First-principles data

Q: What does r2SCAN meta-GGA give for orthorhombic TaNb₂Pd (Cmmm) (remark: metallic, and in good metals electrons carry most of the heat)?
A: The Pugh's ratio B/G is 3.07, the P-wave velocity V_P is 4.92 km/s, the transverse speed of sound is 2.34 km/s, the mean sound velocity v_m is 2.63 km/s, the Debye temperature T_D is 304 K and the minimal lattice thermal conductivity (k_min) is 0.80 W/m-K.

Q: What does r2SCAN meta-GGA give for tetragonal Sr₂Al₇Si (P-4m2)?
A: The V_zz at the Sr nucleus is 1.19 ×10²¹ V/m², the η_Q(Sr) is 0.74, the absolute value of the nuclear quadrupole coupling constant of strontium is 8.76 MHz, the highest Sr NQR frequency is 1.39 MHz, the V_zz at the Si nucleus is -3.64 ×10²¹ V/m² and the η_Q(Si) is 0.00.

Q: What does HSE06 hybrid DFT give for orthorhombic MgHg₂Zn₂Te₅ (F222)?
A: The average volume per atom is 32.4 Å³/atom.

Task: estimate the r2SCAN+rVV10 result for C2/m TaSb2(20-1) on I4/mmm Pt2Si(101), fit 2.
Answer: interfacial work of separation 1.74 J/m², minimum atom–atom distance between film and substrate 2.57 angstrom and contact potential difference Φ(TaSb₂) − Φ(Pt₂Si) -0.0986 eV